DFT results

Calculations on NaLi$_{2}$Rh$_{3}$Te$_{6}$ (space group R$\bar{3}$) with hybrid DFT (HSE06) yield a heat of formation of -0.79 eV per atom.

Calculations on PtSnO (space group P$\bar{1}$) with r2SCAN+rVV10 yield an atomic volume of 15.1 Å3/atom.

With r2SCAN+rVV10, we obtain for thallium oxychloride (space group Pmmn) a b-axis hole effective mass of 0.93 m0, a hole effective mass along the a axis of 3.4 m0 and a m$_{h}$* (∥ c) of 20 m0.

With r2SCAN with HSE06 band edges, we obtain for a Li substitutional on Mg ($\mathrm{Li_{Mg}}$) in wurtzite-derived Mg$_{2}$PN$_{3}$ (remark: further charges may be stable) an unpaired-spin count for q = 0 of 1 and an unpaired-spin count for q = -1 of 0.00.

Calculations on D03 FeCo$_{3}$ with DFT (r2SCAN) yield an unscreened Drude plasma energy of 8.14 eV, a total solar absorptance of an opaque surface of 32 %, a VLT (10 nm film) of 24 % and an avg. Im ε$_{inter}$ for λ from 800 to 2500 nm of 9.2.

With DFT (r2SCAN), we obtain for Hf$_{2}$Al (space group P6$_{3}$/mmc) a L* value of 75, an a* (CIELAB colour) of -1, a CIE b* of -2 and a CIE 1976 a,b chroma of 3.

Calculations on Ba$_{2}$SnS$_{4}$ (space group P2$_{1}$/c) with hybrid DFT (HSE06) yield a theoretical bandgap of 3.03 eV.

With r2SCAN+rVV10, we obtain for a random solid solution of Mg$_{0.364}$Hg$_{0.636}$S (space group F$\bar{4}$3m) a mixing enthalpy of 6.6 meV atom⁻¹, an interaction parameter Ω of 0.057 eV per shared site, a theoretical density of 5.74 g/cm^3 and a volume expansion relative to Vegard's rule of -0.3 %.

With HSE06 with spin–orbit coupling, we obtain for Ge7Si9 (space group Pm) an intrinsic σ/τ along the most conductive axis at 600 K of 0.00080 ×10¹⁸ per Ω m s, an intrinsic σ/τ along the most conductive axis at 900 K of 0.034 ×10¹⁸ per Ω m s, a second-highest principal conductivity over scattering time at 600 K without doping of 0.00071 ×10¹⁸ per Ω m s, a second-highest principal conductivity over scattering time at 900 K without doping of 0.030 ×10¹⁸ per Ω m s, a σ/τ (no doping, third principal direction, T = 600 K) of 0.00052 ×10¹⁸ per Ω m s and a σ/τ (no doping, third principal direction, T = 900 K) of 0.024 ×10¹⁸ per Ω m s.

With DFT (r2SCAN), we obtain for natrotantite (Na$_{2}$Ta$_{4}$O$_{11}$) a cohesion energy calculated with SO coupling of 6.72 eV per atom.

With HSE06 with spin–orbit coupling, we obtain for negative charge carriers (e⁻) in BaSrNF (space group R3m) a peak τ-scaled power factor σS²/τ at 300 K of 12 ×10¹⁰ W/(m K² s), a peak τ-scaled power factor σS²/τ at 600 K of 37 ×10¹⁰ W/(m K² s) and a peak τ-scaled power factor σS²/τ at 900 K of 68 ×10¹⁰ W/(m K² s).

With DFT (r2SCAN), we obtain for ordered Zr$_{0.5}$Ti$_{0.5}$Mo$_{7}$ (space group Cmmm) a L* value of 82, an a* (CIELAB colour) of 0.00, a CIE b* of 2 and a CIE 1976 a,b chroma of 2.